Calculated properties

Na2S (P63/mmc); r²SCAN; volume of the conventional unit cell (6 atoms): 119.2 Å³
D03 trimanganese silicide; PET-OMat (a learned potential that was trained on PBE), at its own relaxed structure and not DFT's; volume of the conventional unit cell: 177.4 Å³; number of atoms in the cell: 16; volume per atom: 11.09 Å³
Sc4SbGaN2 (P-6m2); HSE06; volume of the conventional unit cell (Z = 1): 129.7 Å³
MnCo2 (Fd-3m); PBE; volume of the conventional unit cell (24 atoms): 293.5 Å³; volume per atom: 12.23 Å³
BaAu2Bi2 intermetallic (P2_1/m); PBEsol; volume of the conventional unit cell (Z = 2): 279.9 Å³
InAl3P3Sb (Amm2); HSE06; volume of the conventional unit cell: 378.9 Å³; number of atoms in the cell: 16; volume per atom: 23.68 Å³
Y2TiAlO6 (yttrium titanium aluminum oxide) (P4/mmm); PBE; volume of the conventional unit cell: 110.3 Å³; number of formula units Z: 1
CaLi4P2 (Cmmm); LDA; volume of the conventional unit cell: 234.0 Å³; number of formula units Z: 2; volume per atom: 16.72 Å³